Computed values

compound  symmetry  functional  remark  result
Hg2AsBr  No. 160  LDA  -  unit-cell volume (hexagonal axes) 360.0 Å³; number of formula units Z 3
LaDyMg2  No. 123  r2SCAN  -  unit-cell volume 116.7 Å³; number of formula units Z 1
ZnTi2Mo  P4/mmm  WC  -  unit-cell volume (4 atoms) 61.10 Å³
Mg6IrRh2  No. 164  PBEsol  -  unit-cell volume 147.5 Å³; number of formula units Z 1
CsCoO2  P4/nmm  PBEsol  not the ground state; doubtful: it relaxed to a cell whose proportions differ from the given one's by over 8%  unit-cell volume 135.5 Å³; number of formula units Z 2
V2Mo3  No. 166  MACE-MPA-0 (machine-learned potential)  -  unit-cell volume (hexagonal axes, 15 atoms) 222.6 Å³
Sb2Sn2O7  No. 227  r2SCAN+D3(BJ)-ATM  -  unit-cell volume 1158 Å³; number of formula units Z 8
MgSiO3 post-perovskite  No. 63  r2SCAN  -  unit-cell volume 162.1 Å³; number of formula units Z 4
ScTaFe  No. 69  PBEsol  -  unit-cell volume 394.8 Å³; number of atoms in the cell 24
K2GaScO4  No. 10  PBEsol  -  unit-cell volume (Z = 1) 102.1 Å³; volume per atom 12.77 Å³
TaAu2  I4/mmm  r2SCAN  -  unit-cell volume (Z = 14) 737.9 Å³
α-MoCl3  -  rev-vdW-DF2  -  unit-cell volume (Z = 4) 353.5 Å³
SrMgF4  No. 36  CHGNet 0.3.0 (machine-learned potential)  -  unit-cell volume (Z = 4) 334.4 Å³
Y2ScCu2AgO6  C2  MACE-MPA-0+D3(BJ) (machine-learned potential)  -  unit-cell volume 360.2 Å³; number of atoms in the cell 24
P  No. 64  LDA  -  unit-cell volume (8 atoms) 138.5 Å³
HfZrMo4O16  No. 6  r2SCAN  -  unit-cell volume 395.1 Å³; number of formula units Z 1
RuNiZn2  No. 123  MS-PBEl  -  unit-cell volume (4 atoms) 49.94 Å³; volume per atom 12.48 Å³
Zr2N  P42/mnm  r2SCAN  -  unit-cell volume (Z = 2) 96.83 Å³
Ag2WS4  No. 121  r2SCAN+rVV10  -  unit-cell volume 335.3 Å³; number of formula units Z 2
SmGa4  No. 139  r2SCAN  -  unit-cell volume 196.5 Å³; number of atoms in the cell 10
Hf3ScTi4As4  I4mm  r2SCAN+SOC  -  unit-cell volume (Z = 2) 415.1 Å³; volume per atom 17.30 Å³
In2Se5  No. 19  r2SCAN+rVV10  -  unit-cell volume (28 atoms) 797.7 Å³
Y2ScTc  No. 62  r2SCAN  -  unit-cell volume (Z = 4) 405.6 Å³; volume per atom 25.35 Å³
CuSnAs  No. 166  rev-vdW-DF2  -  unit-cell volume (hexagonal axes) 379.8 Å³; number of atoms in the cell 18
Hf3TiSe8  No. 25  r2SCAN+D3(BJ)  doubtful: it relaxed to a cell whose proportions differ from the given one's by over 8%  unit-cell volume 309.8 Å³; number of formula units Z 1; volume per atom 25.81 Å³
In2Ga3Al2P7  No. 160  PBEsol  -  unit-cell volume (hexagonal axes, Z = 3) 910.1 Å³; volume per atom 21.67 Å³
ScPt2Zn  Fmmm  HSE06  -  unit-cell volume (Z = 4) 251.0 Å³
MgZn2S3  No. 119  PBEsol+D3  -  unit-cell volume 237.4 Å³; number of formula units Z 2; volume per atom 19.78 Å³
Ba4Sm2Cu5NbO14  P4/mbm  r2SCAN  -  unit-cell volume (Z = 2) 729.0 Å³
cubic spinel Ge3N4  -  SevenNet-0+D3(BJ) (machine-learned potential)  -  unit-cell volume (Z = 8) 563.8 Å³
RhPt3  No. 139  MACE-MPA-0 (machine-learned potential)  -  unit-cell volume (Z = 2) 122.3 Å³; volume per atom 15.29 Å³
Sc6InN7  No. 166  PET-OMAD-S (machine-learned potential)  -  unit-cell volume (hexagonal axes, 42 atoms) 476.5 Å³